According to r2SCAN+rVV10, Ag2PbSbCl8 (P2/m) has an E above hull of 73 meV atom⁻¹, a cohesive energy of 2.83 eV per atom, a DOS at the Fermi level of 0.25 per eV per atom, a bare electronic specific heat coefficient γ of 7.0 mJ/(mol K²), a density of 4.32 g cm⁻³ and a formation energy with SOC of -0.910 eV per atom.